DFT results

monoclinic InSbSe in Pm, no. 6 was studied in r2SCAN + SOC (remark: The undoped crystal's own electrons and holes change the coefficient by 10 μV/K or more up to 10¹⁸ per cm³ at 900 K, and the second set's often at heavier doping and lower temperature too. Those values hang on the gap, and on giving electrons and holes the same relaxation time. r2SCAN usually makes a gap too narrow. HSE06 gives these bands a gap of 1.30 eV), where its Seebeck coefficient at zero doping and T = 600 K equals -247 μV/K and its Seebeck coefficient at zero doping and T = 900 K equals -181 μV/K.
Within r2SCAN+D3(BJ), trigonal TaPt<sub>2</sub>S<sub>2</sub>Se<sub>4</sub> in P3m1, no. 156 is found to have a unit-cell parameter a of 3.591 Å, a length of lattice vector c of 17.11 Å, a calculated density of 8.270 g/cm³, an average nearest-neighbour interatomic distance of 2.486 Å, a shortest Pt–neighbor distance in the first coordination shell of 2.408 Å and a distance from Pt to its farthest first-shell neighbor of 2.488 Å.